First-principles data

## BaPb₂Pd₂ (space group I4/mmm)
DFT (r2SCAN) results
net magnetic moment μ: 0.00 Bohr magnetons per atom

## Ni₂RaSb₂ (space group C2/m)
r²SCAN+rVV10 results
net magnetic moment μ: 0.00 Bohr magnetons per atom

## Ca₂GaGe (space group Amm2)
DFT (r2SCAN) results
net magnetic moment μ: 0.00 Bohr magnetons per atom

## BiSr (space group Cmcm)
DFT (r2SCAN) results
net magnetic moment μ: 0.00 Bohr magnetons per atom

## sodium tetrachloroberyllate (space group Pc)
DFT (r2SCAN) results
net magnetic moment μ: 0.00 Bohr magnetons per atom

## trifluoroarsine (space group P2₁3)
r²SCAN+D4 results
net magnetic moment μ: 0.00 Bohr magnetons per atom

## Cs2MoCl6 (space group I4/mmm)
r²SCAN+rVV10 results
net magnetic moment μ: 0.00 Bohr magnetons per atom

## Ca₂N₄WZn (space group P2₁/m)
DFT (r2SCAN) results
net magnetic moment μ: 0.00 Bohr magnetons per atom

## HgPb₄S₅ (space group C2/m)
r²SCAN+rVV10 results
net magnetic moment μ: 0.00 Bohr magnetons per atom

## ErIn₂Pm (space group Fm-3m)
DFT (r2SCAN) results
remark: 4f moments left out
net magnetic moment μ: 0.00 Bohr magnetons per atom

## CrN (space group Imm2)
DFT (r2SCAN) results
net magnetic moment μ: 0.16 Bohr magnetons per atom

## F₆Hg₂NaTa (space group Fm-3m)
DFT (r2SCAN) results
net magnetic moment μ: 0.00 Bohr magnetons per atom

## MnFeCoRh (space group F-43m)
DFT (r2SCAN) results
net magnetic moment μ: 2.26 Bohr magnetons per atom

## Mn6FeGaN2 (space group Fm-3m)
DFT (r2SCAN) results
net magnetic moment μ: 0.00 Bohr magnetons per atom

## Mo₆Se₈Zn (space group R-3)
DFT (r2SCAN) results
net magnetic moment μ: 0.00 Bohr magnetons per atom

## Ga₂Ni₃Si (space group P6/mmm)
DFT (r2SCAN) results
net magnetic moment μ: 0.00 Bohr magnetons per atom